Calculated properties

| crystal | symmetry | system | functional | remark | result |
|---|---|---|---|---|---|
| Sc$_{11}$Nb$_3$O$_{24}$ | P1, #1 | Nb-on-Sc antisite defect (NbSc), 1a position with (x, y, z) = (0.18, 0.36, 0.88) | r²SCAN with HSE06 band edges | further charges may be stable | (+/2+) defect level above the top of the valence band 3.70 eV; (0/+) defect level above the top of the valence band 4.14 eV; (0/+) defect level below the bottom of the conduction band 0.66 eV |
| Rb2RuO4 | Pnma | - | r²SCAN | - | computed minimum vertical gap between the valence and conduction bands 1.37 eV |